Computed values

Within DFT-PBEsol, TaRuAl2 (I-4m2) is found to have a cell volume V of 119.7 Å³ and a number of formula units Z of 2. TaTiN3 (#161) was studied in DFT-r2SCAN, where its cell volume V (hexagonal axes, Z = 6) equals 330.3 Å³. Within DFT-PBEsol, AlNi2Ru4Ti2Si3 (#107) is found to have a cell volume V of 303.8 Å³ and a number of atoms in the cell of 24. YRu (P63/mmc) was studied in DFT-r2SCAN, where its cell volume V (4 atoms) equals 91.80 Å³. Within PET-OMat-S (machine-learned potential), ZnNi3Sc2 (#194) is found to have a cell volume V of 172.3 Å³ and a number of atoms in the cell of 12. Within PET-OMat-S (machine-learned potential), AlBN2 (#26) is found to have a cell volume V (8 atoms) of 65.47 Å³. Within DFT-PBE, ZrTiSn (I4/mmm) is found to have a cell volume V of 253.4 Å³, a number of formula units Z of 4 and a volume per atom of 21.12 Å³. Within BEEF-vdW, Zn2Hg3Te5 (#119) is found to have a cell volume V of 698.1 Å³ and a number of formula units Z of 2.